Calculated properties

1. C15 ZrMo2 (Fd-3m, #227): vdW-DF3-opt2 magnetic moment 0.00 μB per formula unit
2. Fe5Pd (P4/mmm): DFT (r2SCAN) (remark: the magnetic order is undecided) magnetic moment 14.48 μB per formula unit
3. FeCr2Se4 (C2/m, #12): DFT-PBEsol (remark: other calculations of this phase find no net moment) magnetic moment 5.94 μB per formula unit
4. VNbO4 (Pc): DFT-PBE (remark: another spin order may be lower) magnetic moment 2.00 μB per formula unit
5. HfMo2O8 (P4/nnc, #126): PBE0 magnetic moment 0.00 μB per formula unit
6. Ca2Cr2O5 (P4/mmm, #123): DFT (r2SCAN) (remark: not the ground state) magnetic moment 6.00 μB per formula unit
7. YFeF6 (Fm-3m, #225): r²SCAN+U magnetic moment 0.00 μB per formula unit
8. MgMnSn (P4/nmm): TM (remark: other calculations of this phase find no net moment) magnetic moment 3.52 μB per formula unit
9. Pr2Ni2Pb (Cmmm, #65): DFT (r2SCAN) (remark: 4f moments left out) magnetic moment 0.00 μB per formula unit
10. Ca2GdYLi4Pb4 (C2/m): vdW-DF2 (remark: another spin order may be lower) magnetic moment 6.91 μB per formula unit
11. NaCa4SnSi2 (I4/mcm, #140): DFT (r2SCAN) magnetic moment 0.46 μB per formula unit
12. Li4Ni3AlO8 (C2/m, #12): DFT (r2SCAN) magnetic moment 3.00 μB per formula unit
13. GaO (Pbca, #61): DFT (r2SCAN) magnetic moment 0.00 μB per formula unit
14. Ni5Al4Si4 (P-43m): DFT (r2SCAN) magnetic moment 0.00 μB per formula unit
15. Ga2TeF4 (Pmma, #51): r²SCAN+rVV10 magnetic moment 0.00 μB per formula unit
16. La12TiV13O42 (P1): DFT (r2SCAN) (remark: the magnetic order is undecided) magnetic moment 1.00 μB per formula unit